- TiNb4Si2Sb [I4/mcm]: r2SCAN density 7.35 g/cm³, cohesive energy 5.97 eV/atom, states at Fermi level 0.455 per eV per atom
- sodium palladium oxide Na2PdO2 [Immm], hydrogen interstitial (H(i)): r2SCAN with HSE06 band edges emission width at 300 K (hole capture at charge 0) 0.56 eV
- zirconium iron palladium antimonide Zr2FePdSb2 [I-42d], for T = 300 K: r2SCAN median free path (heat carriers) 51 nm, median speed (heat carriers) 2.7 km/s, median lifetime (heat carriers) 17 ps
- Ta-Ni compound Ta5Ni [C2/m]: r2SCAN interband ε2 (0.5 eV) 98, interband ε2 (0.75 eV) 68, interband ε2 (1 eV) 53, interband ε2 (1.25 eV) 43, interband ε2 (1.5 eV) 38, interband ε2 (2 eV) 27
- ordered CaHg1.5Cd0.5O3 [P63/mcm]: r2SCAN mean surface energy of the equilibrium shape 0.62 J/m², share of the equilibrium shape on its main form of face 57 %, flatness of the equilibrium shape 1, elongation of the equilibrium shape 2.71, sphericity of the equilibrium shape 0.81, formation energy of a 5 nm particle -1.465 eV per atom
- rubidium lithium aluminum fluoride Rb2LiAlF6 [P-3m1], -1% biaxial strain parallel to (11-20): PET-MAD-S 1.6 (machine-learned potential) lowest optical phonon at the zone centre (negative if imaginary) 57.02 cm⁻¹
- Li2W2O7 (lithium ditungstate) [P-1], lithium interstitial (Li(i)), under the most favorable growth conditions for the defect: r2SCAN with HSE06 band edges formation energy with Fermi level at valence band top (charge +1) -2.97 eV, formation energy with Fermi level at valence band top (charge 0) 1.12 eV
- RuRh3Al4 [Im-3m]: r2SCAN net magnetic moment 0.00 μB per atom
- SrAl2S4 (strontium thioaluminate) [Cccm]: r2SCAN electron density of states mass 1.0 m_e, effective density of conduction states at 300 K 2.7e+19 per cm³, distance to the next conduction band 0.20 eV, hole mass 1.1 m_e, hole density of states mass 3.0 m_e, effective density of valence states at 300 K 1.3e+20 per cm³
- Hf-In-Bi compound HfInBi2 [R-3m]: r2SCAN+rVV10 calculated band gap 0.00 eV
- magnesium bismuth telluride MgBi2Te4 [R-3m]: rVV10 calculated band gap 0.46 eV
- GeSbAsSe5 [P-1]: r2SCAN+rVV10 formation energy -0.24 eV per atom
- Nb-V-Mn compound NbVMn2 [Fm-3m]: r2SCAN states at the Fermi level per eV per atom of its element (Nb 4d) 0.54, states at the Fermi level per eV per atom of its element (V 3d) 0.37, states at the Fermi level per eV per atom of its element (Mn 3d) 0.51
- barium silver oxide Ba4AgO [Cmcm]: HSE06 calculated band gap 0.00 eV
- Sr4BeCdP2As2 [Pm]: HSE06 volume 28.1 Å³ per atom
- Hf-Ag compound HfAg [P21/m]: HSE06 formation energy 0.13 eV per atom
- sodium gold uranium selenide NaAuUSe3 [Cmcm]: r2SCAN+rVV10 cohesive energy 4.30 eV/atom, density 7.77 g/cm³, formation energy with spin-orbit coupling -1.116 eV/atom
- KMo2O2F9 [P2/c]: r2SCAN+rVV10 shifted to the HSE06 gap refractive index at 589 nm (at 7° from a) 1.69, refractive index at 589 nm (along b) 1.71, refractive index at 589 nm (nearly perpendicular to the ab plane) 1.81
- francium europium silver bromide Fr2EuAgBr6 [Fm-3m]: r2SCAN+rVV10 nearest neighbours (Ag–Br) 2.78 Å, nearest neighbours (Eu–Br) 2.85 Å, nearest neighbours (Fr–Br) 3.98 Å
- ordered Sn0.5Ge0.5 [F-43m], (110) slab: RPBE surface energy 0.58 J/m²
- ordered K0.5Li0.5BeP [P-3m1]: PET-OMAD-S+D3(BJ) (machine-learned potential) shear modulus (Hill average) 47.55 GPa, Young's modulus (Hill average) 111.2 GPa, elastic constant C11 190.8 GPa, elastic constant C12 41.49 GPa, elastic constant C13 13.98 GPa, elastic constant C33 63.42 GPa
- BaCaSb [P4/nmm], (101) surface, 12.9 Å film: r2SCAN density of states within about 0.2 eV of the Fermi level 0.877 states/eV per atom
- cesium cerium actinium telluride Cs3Ce2AcTe6 [C2/m]: r2SCAN+rVV10 electron density of states mass 24 m_e, effective density of conduction states at 300 K 3e+21 per cm³, distance to the next conduction band of its spin 0.00 eV, hole density of states mass 27 m_e, effective density of valence states at 300 K 3.6e+21 per cm³, distance to the next valence band of its spin 0.82 eV
- amorphous Zr0.7La0.3O1.85 on GaN: r2SCAN with hybrid band edges (remark: a learned potential made the glass) hole barrier 1.181 eV